[r²SCAN+rVV10] HfO2(001) [P42/nmc] on a Zn3Mo2O9(10-2) [P21/m] substrate: work of separation W_sep = 1.32 J/m^2, closest atomic contact across the interface = 1.94 Å, interface dipole = 0.41 eV
[r²SCAN+rVV10] RuO2(110) [P42/mnm] on a Mg(10-10) [P63/mmc] substrate: work of separation W_sep = 3.35 J/m^2, closest atomic contact across the interface = 1.89 Å, work function of RuO2 minus that of Mg = 1.82 eV
[r²SCAN+rVV10] Co(0001) on YTaO4(−111) (M′-fergusonite structure) (remark: this method failed a lab check: a work of adhesion's change between two substrates): work of separation W_sep = 1.20 J/m^2, effective work of adhesion min(W_sep, 2γ_metal) = 1.20 J/m^2, contact angle = 122 °
[r²SCAN+rVV10] C2/c Ba2ZnO3(001) on P21/c La2Si2O7(001): work of separation W_sep = 1.08 J/m^2, closest atomic contact across the interface = 2.12 Å, interface dipole = -0.821 eV
[r²SCAN+rVV10] TeO2(101) [P41212] on a WSe2(0001) [P63/mmc] substrate: work of separation W_sep = 0.274 J/m^2, closest atomic contact across the interface = 3.32 Å, interface dipole = 0.0504 eV
[r²SCAN+rVV10] TiN(100) [Fm-3m] on a Ba2TiO4(001) [P21/c] substrate (remark: this method failed a lab check: work of separation): work of separation W_sep = 0.692 J/m^2
[r²SCAN+rVV10] ScGe2(001) [Cmcm] on a Pt2Ge(11-21) [P-62m] substrate: work of separation W_sep = 2.91 J/m^2, closest atomic contact across the interface = 2.41 Å, work function of ScGe2 minus that of Pt2Ge = -1.03 eV
[r²SCAN+rVV10] Fd-3m ScNi2(111) on Fm-3m Au(111): work of separation W_sep = 3.55 J/m^2, closest atomic contact across the interface = 2.67 Å, work function of ScNi2 minus that of Au = -1.51 eV